Computed values

## Ir$_5$Mo [Cmmm]
r2SCAN results
shear modulus: 222 GPa
Young's modulus: 552 GPa
Poisson ratio: 0.24
density: 20.4 g/cm³
hydrostatic bulk modulus: 361 GPa
universal anisotropy index: 0.24

## AgHfMgTi [P4mm]
PBEsol results
remark: without LO-TO splitting
highest zone-center phonon: 253 cm⁻¹

## Sr2ZnGe2O7 [P-421m]
an optimally tuned hybrid (PBE-based, with a spin-orbit correction) results
theoretical excess of the least direct gap over the band gap, by the optimally tuned hybrid: 0.00 eV

## 3C-CSi, Ge-on-C substitution
r2SCAN with HSE06 band edges results
remark: further charges may be stable
emission width at 300 K (electron capture at charge +1): 0.39 eV

## Al$_{0.6}$Be$_{0.4}$O$_{1.3}$/GaN
r2SCAN results
remark: a learned potential made the glass
insulator density: 2.639 g/cm³
insulator's optical permittivity: 2.576

## Bi$_3$Ga$_3$Zr$_{10}$ [P$\bar{6}$2m]
r2SCAN results
unscreened plasma energy of free electrons: 2.45 eV
least unscreened plasma energy over polarisations: 2.11 eV
lowest plasmon: 16.61 eV
sunlight absorbed by an opaque piece: 47 %
daylight through a 10 nm film: 22 %
width of hyperbolic range: 0.00 eV

## PbTi$_3$ [Pm$\bar{3}$n]
r2SCAN results
remark: doubtful: the cells may be in different spin or electronic states, so their differences needn't come from the stated change
density of states within about 0.4 eV of the Fermi level: 0.792 states/eV per atom

## As$_2$La$_2$O$_2$PdZn [P$\bar{4}$m2], +0.8% isotropic strain within the (110) plane
r2SCAN results
lowest optical phonon at the zone centre (negative if imaginary): 50.74 cm⁻¹

## C$_{12}$H$_{14}$Cl$_4$N$_4$O$_2$Pt [P$\bar{1}$]
r2SCAN+rVV10 results
bulk over shear modulus: 2.74
longitudinal sound speed: 3.45 km/s
transverse sound speed: 1.71 km/s
mean sound speed: 1.92 km/s
Debye temperature: 258 K
minimum lattice thermal conductivity: 0.78 W/(m K)

## GaGeAsSe [P3m1]
r2SCAN+rVV10 results
mean Bader charge (Ga): 0.83 e
mean Bader charge (Ge): 0.23 e
mean Bader charge (As): -0.33 e
mean Bader charge (Se): -0.73 e

## BiScSe3 [P21/m], (10-2) surface, ending in Se over Se and Sc
r2SCAN+rVV10 results
empty surface states below conduction bottom: 0.31 eV
tensile surface stress averaged over directions: 0.7 N/m

## LaFe2SiB [I4mm]
r2SCAN results
nearest neighbours (Fe–B): 2.03 Å
nearest neighbours (Fe–Si): 2.32 Å
nearest neighbours (La–Si): 3.11 Å

## defect chalcopyrite ZnGa2Te4 [I-4], Li on Zn's site, in the growth that favours it most
r2SCAN+rVV10 with HSE06 band edges results
formation energy with Fermi level in mid gap: -0.03 eV

## Al$_{11}$Ca$_3$ [Immm]
r2SCAN results
absorption of a small sphere in water (400 to 700 nm): 9.5 μm²/μm³
absorption of a small sphere in water (700 to 1350 nm): 4.2 μm²/μm³

## O$_{12}$Pu$_6$U [R$\bar{3}$]
HSE06 results
theoretical band gap: 0.00 eV

## BaP$_2$W$_2$ [I4/mmm]
r2SCAN results
states at the Fermi level: 0.43 per eV per atom

## BaCaCd$_8$Co$_4$Mg$_4$Sr$_2$ [I4/mmm]
HSE06 results
density of states within about 0.4 eV of the Fermi level: 0.367 states/eV per atom

## Cl$_6$GdTm [C2]
r2SCAN+rVV10 results
site moments without the 4f moments of Tm (Gd): 6.95 μB

## AgCuSc2O4 [P-6m2]
r2SCAN results
highest phonon frequency: 746 cm-1
highest longitudinal phonon frequency at gamma: 746 cm-1
mean phonon frequency: 324 cm-1
Debye temperature of the mean phonon frequency: 621 K
widest phonon gap: 0 cm-1
zero point energy: 60.2 meV/atom

## O$_3$TiV [R$\bar{3}$]
r2SCAN+U results
formation energy: -2.90 eV per atom

## Al$_3$CuNiPdZr$_3$ [P$\bar{6}$], neutral vacancy on the Zr sublattice, 27 atoms per supercell, pure elements as reference
r2SCAN results
formation energy: 3.54 eV

## MgO$_{32}$Si$_{16}$ [P2/m]
r2SCAN results
electron mass (along b): 0.96 m_e
electron mass (at 4° from [10−1]): 1.4 m_e
electron mass (at 3° from [101]): 2.3 m_e

## GaAl3P3N [Amm2]
r2SCAN results
volume: 17.8 Å³ per atom

## Ag$_2$F$_8$Sr [I422], holes
r2SCAN with spin–orbit coupling results
Seebeck coefficient at 900 K (doping 1e+18 per cm³): 854 μV/K
Seebeck coefficient at 900 K (doping 1e+19 per cm³): 656 μV/K
Seebeck coefficient at 900 K (doping 1e+20 per cm³): 458 μV/K
Seebeck coefficient at 900 K (doping 1e+21 per cm³): 262 μV/K

## ZrVO4 [P2/c]
HSE06 results
theoretical band gap: 2.93 eV

## PtGe [P63/mmc]
r2SCAN results
unscreened plasma energy of free electrons: 7.52 eV
least unscreened plasma energy over polarisations: 6.56 eV
lowest plasmon: 17.76 eV
plasmonic quality −ε1/ε2 at 633 nm: 0.60
sunlight absorbed by an opaque piece: 33 %
daylight through a 10 nm film: 28 %

## BiBr$_4$Li [C2/m]
G0W0 with spin-orbit coupling results
theoretical band gap: 3.34 eV

## Ag$_2$CdGeS$_4$ [I$\bar{4}$2m]
r2SCAN results
electron Frohlich coupling: 0.420
electron polaron binding: 13 meV
electron polaron mass: 0.17 m_e
hole Frohlich coupling: 0.916
hole polaron binding: 29 meV
hole polaron mass: 1.1 m_e

## CsCuF$_6$Sn [P312]
r2SCAN results
volume: 20.0 Å³ per atom

## Au$_4$Ta$_7$Ti [I4mm]
PET-OMat-S (machine-learned potential) results
lowest optical phonon at the zone centre (negative if imaginary): 50.96 cm⁻¹

## Ge$_2$Ni$_2$Sc [P4/nmm]
r2SCAN results
nearest neighbours (Ni–Ge): 2.27 Å
nearest neighbours (Sc–Ge): 2.96 Å

## FI$_2$La, two-dimensional crystal, 180°-twisted bilayer, I-on-La stacking
HSE06+D3 results
electron affinity: 3.35 eV